DFT results

Formula	Space group	Case	observed	Theory	Remark	Result
K2Te(110)/AlGaAs2(100) [zincblende (110)] interface	-	-	-	r2SCAN+rVV10 with HSE06 band edges	-	VBM of K2Te relative to AlGaAs2 -1.48 eV; CBM of K2Te relative to AlGaAs2 -0.446 eV
MnGa2TeO8	Cmmm, orthorhombic	-	-	r2SCAN+U	-	C44 113 GPa; C55 122 GPa; C66 46.8 GPa
Sr3RhTi2O9 (strontium rhodium titanium oxide)	P4/mmm, tetragonal	-	-	HSE	-	theoretical energy band gap 0.0 eV
Ba2Al2As3	C2/m	-	-	r2SCAN+rVV10	-	E_f -1.0 eV per atom
BiCuSe2 (bismuth copper selenide)	Pnma, orthorhombic	at 300 kelvin	-	r2SCAN+rVV10	-	v_median of heat carriers along the axis of largest κ 1.1 km s⁻¹; τ_median of heat carriers along the axis of largest κ 26 ps
HfSi3Ge3C7	Cm	-	-	r²SCAN	-	CBM effective mass 0.43 m0
La3CuGeS7	P63	La vacancy	-	r2SCAN with HSE06 band edges	further charges may be stable	no-phonon line energy for electron trapping by the defect in charge state -2 1.33 eV; relaxation energy for electron capture in charge state -2 0.39 eV; average phonon energy ⟨ħω⟩ for electron trapping at a defect of charge -2 23 meV; lower bound to the Huang-Rhys S factor for electron capture at a centre in charge state -2 17.0; classical barrier for nonradiative electron capture in the -2 charge state 0.56 eV; peak emission energy Eem for electron capture at charge -2 (if radiative) 0.94 eV
titanium monosulfide	P-6m2, hexagonal	applied [1-100]–[0001] shear of +2.25%	-	r2SCAN-L	-	D(E) averaged from about 0.2 eV below to about 0.2 eV above EF 0.181 states/eV per atom; mean Fermi velocity ⟨vF⟩ 2.218 10⁵ m/s; strain energy Es 3.252 meV per atom; σ_shear 3.106 GPa
C7H9Br4NTi	Aea2, orthorhombic	-	-	r2SCAN+rVV10	-	ΔE_hull 111 meV per atom; cohesive energy per atom 4.51 eV per atom; crystallographic density Dx 2.53 g/cm³
Na3BN2	P2_1/c, monoclinic	-	density = 2.1 g/cm³ (monoclinic)	r²SCAN	-	crystallographic density Dx 2.19 g/cm³; energy relative to competing phases -151 meV per atom; cohesive energy per atom 3.81 eV per atom
intermetallic Ta3V3Rh2	Pmm2, orthorhombic	-	-	r²SCAN	-	L* 86; a* coordinate in CIELAB color space -3; CIELAB b* (+ yellow, − blue) 6; colour coordinate C* (CIELAB) 6
C7H7N3O2S	P-1, triclinic	-	-	r2SCAN+rVV10	-	band gap pressure coefficient -88.6 meV/GPa; theoretical dE_g/d ln V 1.05 eV; theoretical V(∂Eg^dir/∂V) 1.01 eV; B 11.9 GPa
La10Se19 (lanthanum selenide)	P4_2/n, tetragonal	-	-	r2SCAN+rVV10	-	E_f -2.1 eV per atom
intermetallic Pd6NiBi	P4/mmm, tetragonal	+2% axial strain along [001] at fixed cross-section	-	GGA-PBEsol	-	applied uniaxial stress (σ > 0 for tension) 3.613 GPa
GaPSeS3	P1, triclinic	at 600 kelvin	-	r²SCAN	-	a-axis lattice thermal conductivity 2.2 W/(m·K); κ_lat (b axis) 2.3 W/(m·K); c-axis lattice thermal conductivity 2.6 W/(m·K)
CuAlP2Se6	R3	-	-	r2SCAN+rVV10	-	atomic volume 23 Å³ per atom
intermetallic Sr3Zn2Ga3	Cmcm, orthorhombic	-	-	r²SCAN	-	L* 78; a* coordinate in CIELAB color space 0.00; CIELAB b* (+ yellow, − blue) 5; colour coordinate C* (CIELAB) 5
C21H14IN	P-1, triclinic	-	-	r2SCAN+rVV10	-	atomic volume 11 Å³ per atom
BaCuScTeS2	Cmcm, orthorhombic	-	-	r2SCAN+rVV10	-	ΔE_hull 86 meV per atom; cohesive energy per atom 4.86 eV per atom; crystallographic density Dx 4.86 g/cm³; energy of formation including the spin-orbit interaction -1.648 eV per atom
GeSi3	C2/m, monoclinic	-	-	MACE-MPA-0 (machine-learned potential)	-	atomic volume 21 Å³ per atom
Mg2SnN	R-3m	-	-	r²SCAN	-	nitrogen electric field gradient (Vzz) 2.43 ×10²¹ V/m²; quadrupole asymmetry parameter for nitrogen 0.00; magnitude of e²qQ/h at the N site 1.20 MHz; N NQR frequency ν_NQR (highest line) 0.901 MHz
CuTa2O6	P-1	(100) surface, 10.9 Å film	-	HSEsol	not the ground state	surface electron affinity χ 4.2 eV
Ba3SrNb2O9	P63/m	-	-	r²SCAN	-	ΔE_hull 0.0 meV per atom; cohesive energy per atom 6.27 eV per atom; crystallographic density Dx 5.56 g/cm³
In5As3S3	Pmm2, orthorhombic	p-type carriers	-	r2SCAN with spin–orbit coupling	The undoped crystal's own electrons and holes change the coefficient by 10 μV/K or more up to 10¹⁸ per cm³ at 900 K, and the second set's often at heavier doping and lower temperature too. Those values hang on the gap, and on giving electrons and holes the same relaxation time. r2SCAN usually makes a gap too narrow. HSE06 gives these bands a gap of 0.98 eV	S (300 K, doping 1e+18 cm⁻³) 437 μV K⁻¹; S (300 K, doping 1e+19 cm⁻³) 240 μV K⁻¹; S (300 K, doping 1e+20 cm⁻³) 60 μV K⁻¹; S (300 K, doping 1e+21 cm⁻³) 34 μV K⁻¹
FrBe2BO3F2	R32	-1% biaxial strain in the (0001) plane	-	GGA-PBEsol	-	lowest optical phonon frequency at Γ (imaginary shown as negative) 58.95 cm-1; one-third of the trace of the high-frequency dielectric tensor 2.423; directionally averaged long-wavelength refractive index 1.557; birefringence (ne − no) -0.061
CaScAgAu	P4mm	-	-	r²SCAN	-	plasma energy 4.86 eV; root mean square (RMS) electron velocity on the Fermi surface 5.26 ×10⁵ m/s; ρ0λ product 11.8 ×10⁻¹⁶ Ω m²; ωp,min 4.25 eV; Drude plasma energy (maximum over directions) 5.14 eV; ρλ product along the best axis 11.1 ×10⁻¹⁶ Ω m²
LaNiGe (lanthanum nickel germanide)	P6_3/mmc, hexagonal	(11-20) facet, d_slab = 4.1 Å	-	DFT-LDA	doubtful: it includes the strain energy of another functional's geometry	surface formation energy 1.5 J/m^2
intermetallic CoNi5	P-62m, hexagonal	in the CoPd5 lattice	-	r²SCAN	-	D(E) averaged from about 0.2 eV below to about 0.2 eV above EF 1.454 states/eV per atom; spin polarization near EF -78.19 %; maximum site-projected spin moment 2.266 μB
LiNd2OsO6	P21/c	-	-	r²SCAN	-	C44 88.1 GPa; C55 69.4 GPa; C66 61.0 GPa; C15 4.9 GPa; C25 -3.9 GPa; C35 -2.2 GPa
intermetallic Mn2Ni9Ga	P4/mmm, tetragonal	-	-	r²SCAN	-	G-modulus 95.3 GPa; modulus of elasticity in tension 245 GPa; Poisson's ratio (μ) 0.29; crystallographic density Dx 8.80 g/cm³; B 192 GPa; Ranganathan–Ostoja-Starzewski anisotropy index 1.1
intermetallic MnPt2	I4/mmm, tetragonal	-	-	r²SCAN	-	maximum on-site magnetic moment 3.93 μB; saturation magnetization 0.00 T; absolute spin polarisation at the Fermi level 0.00 %; magnetic energy difference ΔE = E_other − EFM (lowest-energy other order) -152 meV per magnetic atom
intermetallic La3Sn7	Cmmm, orthorhombic	-	-	PBEsol with spin–orbit coupling	-	Drude plasma frequency in the a direction 4.2 eV; plasma energy ħω_p in the b direction 3.0 eV; ωp (E ∥ c) 3.4 eV